Simulation summary

crystal; symmetry; case; functional; remark; result
Ga1 In1 Se3; Cm; -; HSE06; -; theoretical band-gap energy 1.30 eV
Mg1 Na2 Se4 Sn1; I-4; 1 GPa; r²SCAN; -; cell volume per atom 27.8 Å³ per atom
MnIr8; I4/mmm; Fe substituting for Ir (next to 10 Ir and 2 Mn), 1 in 24; PBEsol; doubtful; net spin magnetization integrated over the cell 4.566 Bohr magnetons
NaCaScCl6; P-31c; -; r2SCAN+rVV10 shifted to the HSE06 gap; -; "zero-frequency electronic refractive index 1.72; high-frequency dielectric constant ε_∞ 2.95; refractive index n (λ = 589 nm) 1.75; Δn(λ → ∞) 0.018; birefringence at a wavelength of 589 nm 0.019; Abbe coefficient 36"
Cr1 Ir10 Ta1; C2/m; -; r2SCAN+rVV10; -; "density of electronic states g(E) within roughly 0.4 eV on either side of the Fermi level 0.720 states/eV per atom; spin polarization ratio near the Fermi energy 13.51 %; max. atomic spin moment m_s 2.369 Bohr magnetons"
Al1 As1 In2 Se3; Cm; conduction-band electrons; HSE06 with spin–orbit coupling; -; "maximum power factor per unit relaxation time (PF/τ) at 300 K 1.6 ×10¹⁰ W/(m K² s); maximum power factor per unit relaxation time (PF/τ) at 600 K 5.3 ×10¹⁰ W/(m K² s); maximum power factor per unit relaxation time (PF/τ) at 900 K 13 ×10¹⁰ W/(m K² s)"
Bi1 Hf1 O6 Ta1; P-31c; -; r²SCAN; -; "high-frequency dielectric constant ε_∞ 5.17; ε_ionic 97.3; refraction index 2.27; birefringence 0.087; below-bandgap Fresnel reflectance 0.151; electronic polarisability 17.2 Å³ per formula unit"
Co2 La1 Y2; C2/c; -; r²SCAN; -; "partial DOS of La 5d states at E_F per eV and La atom 0.84; partial DOS of La 4f states at E_F per eV and La atom 0.094; partial DOS of Y 4d states at E_F per eV and Y atom 0.72; partial DOS of Co 3d states at E_F per eV and Co atom 0.76"
Ba6 Cl1 F2 N3; P-3m1; -; r2SCAN+rVV10 shifted to the HSE06 gap; -; "zero-frequency electronic refractive index 2.19; high-frequency dielectric constant ε_∞ 4.79; refractive index n (λ = 589 nm) 2.43; Δn(λ → ∞) 0.001; birefringence at a wavelength of 589 nm 0.066; direct absorption edge (α = 1 μm⁻¹) 2.11 eV"
Ca1 O6 Ru1 Sr2; I4/m; -1.6% isotropic strain within the (001) plane; PBEsol; -; cell volume per atom 13.1 Å³ per atom
Ca3 Si2 Zn1; Pnma; -; r²SCAN; -; "distance between the nearest zinc and silicon atoms 2.50 angstrom; distance between the nearest calcium and silicon atoms 2.99 angstrom; distance between the nearest calcium and zinc atoms 3.01 angstrom"
K3 Lu2 Te6 Y1; C2/m; -; PBEsol; doubtful; CBM effective mass 0.44 mₑ
amorphous Ti0.6Sc0.4O1.8 in contact with 1L WS2; -; -; dielectric-dependent PBE0; "a learned potential made the glass; this method failed its lab check"; theoretical band-gap energy of the gate insulator 4.948 eV
Au1 I4 O12 Rb1; C2; 600 K; r²SCAN; -; "cutoff frequency for 50% of the phonon heat transport in 100 nm grains 31 cm-1; cutoff frequency for 90% of the phonon heat transport in 100 nm grains 237 cm-1"
B2 Bi1 Lu1 O6; R-3; -; r²SCAN; -; cell volume per atom 12.1 Å³ per atom
Sr2CuAu6Si; R-3m; -; r²SCAN; -; "real part of the dielectric function at 633 nm -7.2; imaginary relative permittivity (2nk) at 633 nm 12"
La1 Ni1 O3; R-3c; -; r2SCAN+U; -; "partial DOS of La 5d states at E_F per eV and La atom 0.007; partial DOS of La 4f states at E_F per eV and La atom 0.004; partial DOS of Ni 3d states at E_F per eV and Ni atom 0.18; partial DOS of O 2p states at E_F per eV and O atom 0.15"
Ca1 Pd12 Y3; P4/mmm; -; r²SCAN; -; "reflectivity at 450 nm 56 %; reflectivity at 550 nm 48 %; reflectivity at 633 nm 41 %; reflectivity at 650 nm 41 %"
Pd5 Sb1 Se1; P4/mmm; -; r²SCAN; -; "average Bader charge of Pd -0.08 e; average Bader charge of Sb 0.61 e; average Bader charge of Se -0.19 e"
La2 O5 Pd2; P42/m; sheared by +4.5% between the [001] and [110] axes; r²SCAN; -; "mean nearest-neighbor separation 2.140 angstrom; minimum first-shell distance around O 2.023 angstrom; maximum first-shell O–neighbour separation r_max 2.382 angstrom"
TiFe3Rh4; P4/mmm; -; r²SCAN; -; "interband imaginary permittivity ε″ at 3 eV 23; interband imaginary permittivity ε″ at 5 eV 6.8"
Ba5 Ga2 Ge7; C2/m; -; r²SCAN; -; "distance between the nearest gallium and germanium atoms 2.46 angstrom; nearest-neighbour spacing d(Ge–Ge) 2.58 angstrom; distance between the nearest barium and germanium atoms 3.37 angstrom; distance between the nearest barium and gallium atoms 3.40 angstrom"
Ba2 Cd1 Cl6; P21/c; -; r2SCAN+rVV10; -; "effective mass of holes at 14° to the c-axis 3.8 mₑ; m_h at 14° to the (100) plane normal 9.8 mₑ; hole effective mass along the b axis 10 mₑ"
F5 I1 Rb2; P-1; -; r²SCAN; -; "electron effective mass for density of states calculations 7.7 mₑ; effective density of states in the conduction band at 300 K 5.4e+20 cm^-3; spacing of the two lowest CBs 0.26 eV; effective hole mass 8.5 mₑ; m*_DOS,h 8.4 mₑ; VB effective density of states at 300 K 6.1e+20 cm^-3"
Ge2 Mg1 Rh1; Cmcm; -; r²SCAN; -; ρλ along the worst axis 22.1 ×10⁻¹⁶ Ω m²
Mg1 Pd4 Si3 Sr2; P-4m2; -; r²SCAN; -; "bare Drude plasma energy 4.49 eV; minimum unscreened ħω_p over polarizations 3.71 eV; lowest plasmon energy ħω_pl 13.02 eV; localised surface plasmon Q factor (−ε_1/ε_2) for 633 nm light 0.83; opaque-surface solar absorptance α_sol 35 %; daylight transmission at 10 nm thickness 44 %"
Y2NiPt3Si4; P-4m2; -; r²SCAN; -; "real part of the dielectric function at 633 nm -1.7; imaginary relative permittivity (2nk) at 633 nm 12"
Hf1 S3; Cmcm; conduction-band electrons; r2SCAN with spin–orbit coupling; -; "maximum power factor per unit relaxation time (PF/τ) at 300 K 9.3 ×10¹⁰ W/(m K² s); maximum power factor per unit relaxation time (PF/τ) at 600 K 30 ×10¹⁰ W/(m K² s); maximum power factor per unit relaxation time (PF/τ) at 900 K 60 ×10¹⁰ W/(m K² s)"
Sr2MgCuZn2; Ibam; -; r²SCAN; -; "intraband plasma frequency 3.47 eV; Fermi velocity v_F (rms) 4.87 ×10⁵ m/s; ρ_0λ product 21.7 ×10⁻¹⁶ Ω m²; smallest principal plasma frequency 2.26 eV; plasma frequency along the direction where it is highest 4.36 eV; ρλ product along the best axis 14.7 ×10⁻¹⁶ Ω m²"
α-quartz GeO2; P3121; Si–F defect pair (Si_Ge–F_O); PBE0; -; E_bind (isolated defects minus complex) for F_O^{+} + Si_Ge^{0} -> (F_O–Si_Ge)^{+} 0.08 eV
Pt1 S8 Sn2 Ti1; P2/m; -; HSE06+D3(BJ); -; theoretical band-gap energy 1.18 eV
Au5 Pd2 V1; Pbam; -; r²SCAN; -; "average Bader charge of V 1.31 e; average Bader charge of Pd -0.07 e; average Bader charge of Au -0.23 e"